Computed values

[r2SCAN meta-GGA] Al2Ga5As4Sb3 (R3m, #160): unit cell volume (hexagonal axes) = 1069 Å³, number of atoms in the cell = 42, volume per atom = 25.44 Å³
[r²SCAN+rVV10] 1T-hafnium(IV) selenide (P-3m1, #164): unit cell volume = 75.66 Å³, number of atoms in the cell = 3
[PET-OMAD-S (machine-learned potential)] TiHf2N3 (C2/m, #12): unit cell volume (Z = 4) = 258.0 Å³, volume per atom = 10.75 Å³
[MACE-MPA-0 (machine-learned potential)] CdZnCo2La2 (P-3m1, #164): unit cell volume = 266.4 Å³, number of formula units Z = 2
[DFT (PBE)] Ge3HfF10 (Pmmm): unit cell volume (Z = 1) = 174.7 Å³, volume per atom = 12.48 Å³
[PET-OMAD-S (machine-learned potential)] Ba3ZrTi2O9 (Cmmm): unit cell volume = 397.2 Å³, number of atoms in the cell = 30
[r²SCAN+rVV10] niobium(IV) sulfide (P-62c, #190): unit cell volume (78 atoms) = 1598 Å³
[r2SCAN meta-GGA] FeTiSi (Pnma, #62): unit cell volume = 160.8 Å³, number of formula units Z = 4, volume per atom = 13.40 Å³
[DFT-LDA] LiCdH2 (P4/mmm): unit cell volume = 43.88 Å³, number of formula units Z = 1
[PBE+D3(BJ)] Sn4VS10 (C2/m, #12): unit cell volume (Z = 2) = 646.3 Å³
[DFT-LDA] CrMo3 (Pm-3n, #223): unit cell volume (Z = 2) = 113.8 Å³, volume per atom = 14.22 Å³
[PBEsol+D3(BJ)] Cd2CaAs2 (P-3m1, #164): unit cell volume (Z = 1) = 111.9 Å³
[DFT (PBEsol)] AgO2 (P4_2/mnm, #136): unit cell volume (Z = 2) = 83.59 Å³
[HISS] Al6Os2FeTi2Hf (Imm2, #44): unit cell volume (24 atoms) = 339.8 Å³
[SevenNet-0 (machine-learned potential)] VZr2C (P-6m2, #187): unit cell volume (Z = 2) = 131.9 Å³, volume per atom = 16.49 Å³
[HSE06 hybrid DFT] InPd4Sn (Cmmm, #65): unit cell volume = 199.4 Å³, number of atoms in the cell = 12, volume per atom = 16.61 Å³
[DFT-LDA] AgNaSe (P4/nmm, #129): unit cell volume (6 atoms) = 131.6 Å³
[SevenNet-l3i5 (machine-learned potential)] AlGa2Sc3N6 (Cm, #8): unit cell volume = 300.7 Å³, number of atoms in the cell = 24
[DFT (PBE)] CoPt3Si4 (Pm): unit cell volume (8 atoms) = 116.1 Å³
[r2SCAN meta-GGA] BaKSb (P6_3/mmc, #194): unit cell volume = 236.5 Å³, number of formula units Z = 2
[DFT (PBEsol)] Ni2ScGe3 (I4/mmm, #139): unit cell volume = 366.5 Å³, number of formula units Z = 4, volume per atom = 15.27 Å³
[DFT (PBEsol)] CaSr3Sb4N4 (Cm, #8): unit cell volume = 540.9 Å³, number of formula units Z = 2, volume per atom = 22.54 Å³
[HSE06 hybrid DFT] Ga6As3P2Sb (Cm, #8): unit cell volume (Z = 2) = 556.0 Å³
[PET-OMat-S (machine-learned potential)] gallium orthovanadate (I-4, #82): unit cell volume (12 atoms) = 250.7 Å³
[r²SCAN+rVV10] Li2InB2 (R-3m): unit cell volume (hexagonal axes, Z = 3) = 201.0 Å³
[MACE-MPA-0 (machine-learned potential)] V3TiS8 (Immm, #71): unit cell volume = 427.6 Å³, number of atoms in the cell = 24
[MACE-MPA-0 (machine-learned potential)] HfCo2NiO6 (R3, #146): unit cell volume (hexagonal axes) = 316.1 Å³, number of atoms in the cell = 30, volume per atom = 10.54 Å³
[r²SCAN+rVV10] AgAu7 (Fm-3m): unit cell volume (32 atoms) = 549.4 Å³
[rVV10] C2H7N3S2 (P-1, #2): unit cell volume (28 atoms) = 273.6 Å³, volume per atom = 9.771 Å³
[DFT (PBEsol)] Pd3IrPt2Ge3 (Pm): unit cell volume = 135.4 Å³, number of atoms in the cell = 9
[DFT (PBEsol)] rocksalt tin monophosphide: unit cell volume (8 atoms) = 168.1 Å³, volume per atom = 21.01 Å³
[DFT (PBEsol)] HfTi2BaO6 (R32, #155): unit cell volume (hexagonal axes) = 358.8 Å³, number of formula units Z = 3